First-principles data

Q: What does DFT-r2SCAN give for Al3PdFe2 (C2/m)?
A: The volume of the conventional unit cell is 158.2 Å³, the number of formula units Z is 2 and the volume per atom is 13.18 Å³.

Q: What does DFT-PBEsol give for InCs2Br4Cl (I4mm)?
A: The volume of the conventional unit cell is 620.7 Å³ and the number of atoms in the cell is 16.